First-principles data

r2SCAN meta-GGA run on amorphous Fe–Zr–B–C (65 at.% Fe, 15 at.% Zr, 11 at.% B and 9 at.% C) (remark: a learned potential made the glass) finished: phonon entropy Sph (T = 300 K) = 3.15 k_B per atom, zero-point energy (ZPE) = 47.2 meV atom⁻¹
r2SCAN+rVV10 run on tetragonal Sn5Sb4Se (I4/mmm, #139) finished: distance to the convex hull = 25 meV atom⁻¹, atomization energy per atom = 3.20 eV atom⁻¹, DOS at EF = 0.38 per eV per atom, bare Sommerfeld coefficient = 8.9 mJ/(mol K²), density ρ = 6.87 g/cm^3, energy of formation including the spin-orbit interaction = -0.078 eV atom⁻¹
r2SCAN+rVV10 run on amorphous ZnGaOx (Zn:Ga = 79:21) (remark: a learned potential made the glass) finished: phonon entropy Sph (T = 300 K) = 2.78 k_B per atom, zero-point energy (ZPE) = 60.6 meV atom⁻¹
PBEsol+DMFT run on trigonal zirconium vanadium gallium carbide Zr3VGa2C2 (P-3m1, #164) finished: electronic specific-heat coefficient γ = 10.552 mJ/(mol K²)
r2SCAN meta-GGA run on tetragonal niobium vanadium silicide Nb2VSi2 (P4/mbm, #127) finished: distance to the convex hull = 27 meV atom⁻¹, atomization energy per atom = 6.05 eV atom⁻¹, DOS at EF = 0.40 per eV per atom, bare Sommerfeld coefficient = 4.75 mJ/(mol K²), density ρ = 6.47 g/cm^3
r2SCAN, quasi-harmonic to first order, at constant pressure, with the electrons' part, if any run on orthorhombic AlSbO4 (Pbcn, #60) finished: constant-pressure heat capacity Cp at 300 K computed with the r2SCAN functional = 101.4 J/(mol K)
harmonic phonons in HSE06 (with PBEsol+U's Born charges) run on Magnéli phase V5O9 finished: phonon entropy at 298 K calculated with the HSE06 hybrid functional = 210 J/(mol K), heat capacity at 298 K in the harmonic approximation (HSE06) = 252 J/(mol K), upper edge divided by lower edge of the lowest-frequency gap in the HSE06 phonon spectrum (set to 1 without a gap) = 1, HSE06 highest zone-center phonon frequency without the non-analytical correction = 862 cm^-1, minimum phonon frequency ω_min from the HSE06 hybrid functional (negative if imaginary, otherwise 0) = 0 cm^-1, lowest HSE06 optical phonon frequency at Γ (negative if imaginary) = 153 cm^-1; vs experimental value: standard entropy 258.74 J/(mol K) (298 K)
r2SCAN meta-GGA run on tetragonal Mg4PdZn intermetallic (I422, #97) finished: distance to the convex hull = 0.0 meV atom⁻¹, atomization energy per atom = 2.40 eV atom⁻¹, DOS at EF = 0.37 per eV per atom, bare Sommerfeld coefficient = 5.16 mJ/(mol K²), density ρ = 3.94 g/cm^3
r2SCAN meta-GGA run on tetragonal Zr2VGa2 intermetallic (P4/mbm, #127) finished: distance to the convex hull = 0.0 meV atom⁻¹, atomization energy per atom = 4.93 eV atom⁻¹, DOS at EF = 0.27 per eV per atom, bare Sommerfeld coefficient = 3.20 mJ/(mol K²), density ρ = 6.70 g/cm^3
PBEsol+DMFT run on cubic Fe (Fm-3m, #225), strained +1.2% in shear between [001] and [110] finished: electronic specific-heat coefficient γ = 7.228 mJ/(mol K²); vs experimental value: unstrained Fe (α, Im-3m): Sommerfeld coefficient 5.02 mJ/(mol K²) (low temperature)
r2SCAN meta-GGA run on YZrRhCu (F-43m) finished: distance to the convex hull = 106 meV atom⁻¹, atomization energy per atom = 5.24 eV atom⁻¹, DOS at EF = 0.73 per eV per atom, bare Sommerfeld coefficient = 6.84 mJ/(mol K²), density ρ = 7.63 g/cm^3
r2SCAN meta-GGA run on TiTa2Nb (Fm-3m) finished: distance to the convex hull = 61 meV atom⁻¹, atomization energy per atom = 6.70 eV atom⁻¹, DOS at EF = 1.40 per eV per atom, bare Sommerfeld coefficient = 13.20 mJ/(mol K²), density ρ = 11.69 g/cm^3, energy of formation including the spin-orbit interaction = 0.048 eV atom⁻¹
r2SCAN meta-GGA run on Ag4Zn2Ga5 (C2/m) finished: distance to the convex hull = 69 meV atom⁻¹, atomization energy per atom = 2.56 eV atom⁻¹, DOS at EF = 0.28 per eV per atom, bare Sommerfeld coefficient = 7.3 mJ/(mol K²), density ρ = 8.25 g/cm^3
r2SCAN meta-GGA run on tetragonal Pt2FeAl intermetallic (I4/mmm, #139) finished: distance to the convex hull = 38 meV atom⁻¹, atomization energy per atom = 5.59 eV atom⁻¹, DOS at EF = 0.31 per eV per atom, bare Sommerfeld coefficient = 2.96 mJ/(mol K²), density ρ = 13.93 g/cm^3, energy of formation including the spin-orbit interaction = -0.664 eV atom⁻¹
PBEsol+DMFT run on rhombohedral niobium tin sulfide NbSn2S6 (R-3, #148) finished: electronic specific-heat coefficient γ = 6.813 mJ/(mol K²)
r2SCAN meta-GGA run on tetragonal La4RuZn3 intermetallic (I4/mmm, #139) finished: distance to the convex hull = 63 meV atom⁻¹, atomization energy per atom = 3.60 eV atom⁻¹, DOS at EF = 0.62 per eV per atom, bare Sommerfeld coefficient = 11.60 mJ/(mol K²), density ρ = 7.00 g/cm^3